Simulation summary

r²SCAN, from the Fermi surface predicts that SiP$_{2}$ (Pnnm, no. 58) has a mean plasma energy ħω_p of 3.63 eV.
r²SCAN+rVV10 gives amorphous 14.9Nb$_{2}$O$_{5}$-18.4PbO-66.7TeO$_{2}$ (mol%) (remark: a learned potential made the glass) a mean Z*_Nb of 5.90 e, a mean Z*_O of -2.31 e, a mean Z*_Pb of 3.35 e and a mean Z*_Te of 4.29 e.
r²SCAN predicts that Ba$_{3}$Pt$_{2}$Zn$_{3}$ (Cmcm, no. 63) has a spectral width of the hyperbolic regime of 0.00 eV and a mean ε2 over 800–2500 nm (interband only, no Drude term) of 32.
r²SCAN gives CrN (P$\bar{6}$m2, no. 187) a mass per unit volume of 6.46 g/cm^3, a decomposition energy ΔE$_{d}$ (compound minus competing phases) of 333 meV/atom, a cohesive energy (E$_{coh}$) of 4.67 eV per atom and a total DOS at the Fermi energy of 0.37 per eV per atom. In experiments on CrN (NaCl type, Fm-3m), the cohesive energy is 5.14 eV per atom. In experiments on CrN (fcc, Fm-3m), the density is 6.14 g/cm³.
r²SCAN+rVV10 gives Tl$_{3}$DyTm$_{2}$Se$_{6}$ (C2/m, no. 12) an electron effective mass of 0.84 m0.
r²SCAN+U predicts that AlWO$_{4}$ (C2/m, no. 12) (absolute temperature 600 K) has a percentage ratio of third-order to harmonic forces under classical thermal sampling of 17, a four-phonon percentage of the total scattering rate of heat-carrying phonons of 5 and a 100 × κ$_{C}$/(κ$_{P}$ + κ$_{C}$) of 6.
r²SCAN+rVV10 predicts that Y3Bi2Te (Immm) has a ⟨V$_{Bader}$⟩(Y) of 17.4 Å^3, a ⟨V$_{Bader}$⟩(Bi) of 44.2 Å^3 and a ⟨V$_{Bader}$⟩(Te) of 42.0 Å^3.
r²SCAN gives Gd3AlO6 (Cmc21) an RMS atomic displacement (Gd, a axis, 298 K) of 0.065 Å, a square root of the b-axis mean-square displacement of Gd at 298 K of 0.067 Å, an rms vibrational amplitude of gadolinium in the c direction at 298 K of 0.064 Å, an RMS atomic displacement (Al, a axis, 298 K) of 0.071 Å, a square root of the b-axis mean-square displacement of Al at 298 K of 0.065 Å and an rms vibrational amplitude of aluminum in the c direction at 298 K of 0.059 Å.